First-principles data

r²SCAN with HSE06 band edges gives a N-site vacancy (V_N) in InAlN₂ (#26) (position 2a, x/a = 0, y/b = 0.19, z/c = 0.59) (remark: further charges may be stable) an unpaired-spin count for q = +3 of 0.00, an unpaired-spin count for q = +2 of 1 and an unpaired-spin count for q = +1 of 0.00.
r²SCAN with HSE06 band edges gives Zr on Lu's site in Lu2Si2O7 (C2/m) an unpaired-spin count for q = +1 of 0.00 and an unpaired-spin count for q = 0 of 1.
r²SCAN with HSE06 band edges gives a Ba-site vacancy (V_Ba) in BaLa₂ZnO₅ (#140) (remark: further charges may be stable) an unpaired-spin count for q = +2 of 0.00, an unpaired-spin count for q = -1 of 1 and an unpaired-spin count for q = -2 of 0.00.
r²SCAN+rVV10 with HSE06 band edges predicts that a Li substitutional on Cd (Li_Cd) in MgHgCd₂Se₄ (#121) has an unpaired-spin count for q = +1 of 0.00, an unpaired-spin count for q = 0 of 1 and an unpaired-spin count for q = -1 of 0.00.
r²SCAN+rVV10 with HSE06 band edges predicts that a Ba substitutional on Rb (Ba_Rb) in Rb₂K₂OI₂ (#139) (remark: further charges may be stable) has an unpaired-spin count for q = +1 of 0.00 and an unpaired-spin count for q = 0 of 1.
r²SCAN with HSE06 band edges gives a Sb substitutional on Ge (Sb_Ge) in ZnGeAsP (#9) an unpaired-spin count for q = +1 of 0.00, an unpaired-spin count for q = 0 of 1 and an unpaired-spin count for q = -1 of 0.00.
r²SCAN with HSE06 band edges gives C on O's site in Zn4P6ON12 (I-43m) an unpaired-spin count for q = +1 of 3, an unpaired-spin count for q = 0 of 2, an unpaired-spin count for q = -1 of 1 and an unpaired-spin count for q = -2 of 0.00.
r²SCAN with HSE06 band edges gives a native O interstitial (Oᵢ) in Hf₇ZrO₁₆ (#2) an unpaired-spin count for q = +2 of 0.00, an unpaired-spin count for q = +1 of 1, an unpaired-spin count for q = 0 of 0.00 and an unpaired-spin count for q = -2 of 0.00.
r²SCAN+rVV10 with HSE06 band edges predicts that a Cl substitutional on O (Cl_O) in WO(P₂O₇) (#12) (crystallographic site 4i, (x, y, z) = (0.01, 0, 0.76)) (remark: further charges may be stable) has an unpaired-spin count for q = +1 of 0.00 and an unpaired-spin count for q = 0 of 1.
r²SCAN with HSE06 band edges predicts that Ba on the In site (Ba_In) in orthorhombic barium indium oxide (4b position, fractional coordinates 0.25, 0.56, 0.03) (remark: further charges may be stable) has an unpaired-spin count for q = 0 of 1 and an unpaired-spin count for q = -1 of 0.00.
r²SCAN with HSE06 band edges predicts that Ta on Al's site in Al7BN8 (Cm) (site 4b at 0.34 0.24 0.17) has an unpaired-spin count for q = +2 of 0.00, an unpaired-spin count for q = +1 of 1, an unpaired-spin count for q = 0 of 0.00 and an unpaired-spin count for q = -1 of 1.
r²SCAN+rVV10 with HSE06 band edges gives a N substitutional on O (N_O) in BaSn₂O₂(OH)₂ (#11) (at (0.79, 0.25, 0.71) on a 2e lattice site) (remark: further charges may be stable) an unpaired-spin count for q = 0 of 1 and an unpaired-spin count for q = -1 of 0.00.
r²SCAN with HSE06 band edges predicts that K vacancy in K2GeF6 (P-3m1) (remark: further charges may be stable) has an unpaired-spin count for q = 0 of 1 and an unpaired-spin count for q = -1 of 0.00.
r²SCAN with HSE06 band edges gives a Mg-site vacancy (V_Mg) in Mg₅ZnO₆ (#12) (4g (0, 0.33, 0)) (remark: further charges may be stable) an unpaired-spin count for q = -1 of 1 and an unpaired-spin count for q = -2 of 0.00.
r²SCAN with HSE06 band edges gives a Na-site vacancy (V_Na) in Na₂UO₂(P₂O₇) (#33) (position 4a, x/a = 0.03, y/b = 0.02, z/c = 0) (remark: further charges may be stable) an unpaired-spin count for q = 0 of 1 and an unpaired-spin count for q = -1 of 0.00.
r²SCAN with HSE06 band edges predicts that a F substitutional on O (F_O) in YScO₂(O₂) (#8) (position 2a, x/a = 0.59, y/b = 0, z/c = 0.76) has an unpaired-spin count for q = +1 of 0.00, an unpaired-spin count for q = 0 of 1 and an unpaired-spin count for q = -1 of 0.00.